First-principles data

DFT-HSE06 predicts that Mn1 O4 Te1 (P2/c, monoclinic) has a net magnetic moment of 0.00 μB/formula unit.
r2SCAN+U gives CrTi6O12 (P-1) a magnetic moment of 6.00 μB per formula unit.